PET-OMAD-S (machine-learned potential) gives TaMo in Pm-3m a volume of the unit cell (2 atoms) of 32.61 Å³.
r2SCAN gives SrPd2GeSi in #107 a volume of the unit cell (Z = 2) of 191.6 Å³ and a volume per atom of 19.16 Å³.
PBEsol gives FePdPt2 in #123 a unit cell volume (4 atoms) of 56.89 Å³.
r²SCAN+rVV10 gives LaBiTe in #129 a unit-cell volume (6 atoms) of 195.7 Å³.
SCAN gives NbInF3 in #221 a unit cell volume of 79.89 Å³, a number of formula units Z of 1 and a volume per atom of 15.98 Å³.
r2SCAN predicts that Si5O4Se6 in #82 has a cell volume V of 836.7 Å³, a number of atoms in the cell of 30 and a volume per atom of 27.89 Å³.
rVV10 gives silicon disulfide in #205 a volume of the unit cell (12 atoms) of 197.1 Å³ and a volume per atom of 16.43 Å³.
r²SCAN+D4 gives selenium dichloride in #19 a unit cell volume of 347.8 Å³ and a number of atoms in the cell of 12.